DFT results

Ti2N2S in I4/mmm, lattice parameters set to Hf2N2S values; WC; lowest optical phonon frequency at Γ (imaginary shown as negative): -148.4 1/cm
SrCoSi2 in Cmcm; r2SCAN; ε1 at 633 nm: -0.41; ε2 at 633 nm: 9.6
Sc5RuZn4 in P4/mmm; r2SCAN; C11: 156 GPa; C12: 61.3 GPa; C13: 68.3 GPa; C33: 128 GPa; C44: 69.2 GPa; C66: 67.9 GPa
Ba2FeO3Br in P4/nmm; r²SCAN+U+rVV10; Vzz at the Fe nucleus: 1.11 ×10²¹ V/m²; EFG asymmetry parameter η at the Fe site: 0.01; Vzz at the Br nucleus: 4.47 ×10²¹ V/m²; EFG asymmetry parameter η at the Br site: 0.00; Br quadrupolar coupling magnitude: 33.4 MHz; highest Br NQR frequency: 16.7 MHz
La3FeAlS7 in P6_3; r²SCAN and HSE06; frequency ω of the strongest infrared-active mode: 258 1/cm; absolute infrared intensity of the most intense band: 998 km/mol; combined IR intensity of all vibrational modes: 6216 km/mol; highest polar longitudinal optical phonon frequency: 495 1/cm
Na3SiTe3 in P21/c; r²SCAN+rVV10; heat of formation: -0.81 eV per atom
Ti2RuRh9 in P4/mmm; r2SCAN; Vzz at the Ti nucleus: -0.09 ×10²¹ V/m²; EFG asymmetry parameter η at the Ti site: 0.00; Ti quadrupolar coupling magnitude: 0.512 MHz; highest Ti NQR frequency: 0.110 MHz; Vzz at the Ru nucleus: -0.29 ×10²¹ V/m²; EFG asymmetry parameter η at the Ru site: 0.00
CsCdAuS2 in Cmme; HSEsol; heat of formation: -0.82 eV per atom